Computed values

We ran DFT-r2SCAN on PtCu6In (space group P-6m2, #187) and found that its unit cell volume (8 atoms) is 105.0 Å³.
When NaCu3Ti4O12 (space group P-1) is calculated with DFT-r2SCAN, the unit cell volume (Z = 2) is 433.6 Å³.
When Au4Ge (space group I4/m, #87) is calculated with DFT-HSE06, the unit cell volume (10 atoms) is 176.6 Å³.
We ran DFT-PBE on BaCuAu (space group P-6m2, #187) and found that its unit cell volume is 81.36 Å³ and its number of formula units Z is 1.
We ran DFT-HSE06 on Sc3MgO (space group Pm-3m, #221) and found that its unit cell volume (5 atoms) is 89.65 Å³ and its volume per atom is 17.93 Å³.
When NiMnO3 (space group R3c, #161) is calculated with DFT-r2SCAN, the unit cell volume (hexagonal axes) is 277.2 Å³, the number of atoms in the cell is 30 and the volume per atom is 9.240 Å³.
When Hf2W3Mo2Zn (space group P4/mmm, #123) is calculated with DFT-r2SCAN, the unit cell volume (8 atoms) is 135.4 Å³.
We ran DFT-r2SCAN on V2Ti2O7 (space group Fd-3m, #227) and found that its unit cell volume (Z = 8) is 894.2 Å³.
When Ga3AlO6 (space group R-3) is calculated with MACE-MPA-0 (machine-learned potential), the unit cell volume (hexagonal axes) is 578.6 Å³ and the number of formula units Z is 6.
We ran DFT-HSE06 on NiAuIn2 (space group P-3m1, #164) and found that its unit cell volume (4 atoms) is 79.00 Å³ and its volume per atom is 19.75 Å³.
We ran PET-OMat-S (machine-learned potential) on Fe2AuC (space group C2/m, #12) and found that its unit cell volume (Z = 2) is 92.93 Å³.
We ran rev-vdW-DF2 on SnTe (space group Cmcm, #63) and found that its unit cell volume is 254.8 Å³ and its number of formula units Z is 4.
When K3H2F (space group Immm, #71) is calculated with r2SCAN+rVV10, the unit cell volume (12 atoms) is 246.5 Å³.
We ran DFT-PBEsol on ordered Al0.25In0.75N (space group P-43m, #215) and found that its unit cell volume (8 atoms) is 112.6 Å³.
We ran DFT-r2SCAN on Ni7B3 (space group P63mc, #186) and found that its unit cell volume is 178.8 Å³ and its number of atoms in the cell is 20.
When LiMnVO4 (space group I212121, #24) is calculated with r2SCAN+U, the unit cell volume is 347.2 Å³ and the number of formula units Z is 4.